Computed values

[revPBE] cubic AgCuIn [F-43m]: lowest ω_opt(Γ) (< 0 if imaginary) = 106.3 cm⁻¹
[DFT (PBEsol)] TaMoN2 [P-6m2]: lowest ω_opt(Γ) (< 0 if imaginary) = 157.0 cm⁻¹, electron mean free path at 300 K = 3.181 nm